[derived from HSE06, and from the study of self-trapping (r2SCAN+rVV10, with the carrier's self-interaction removed), with any spin-orbit correction] orthorhombic vanadium(V) oxide [Pmmn, orthorhombic]: calculated band gap, with any spin-orbit shift, less the depth of the self-trapped electron's level = 2.76 eV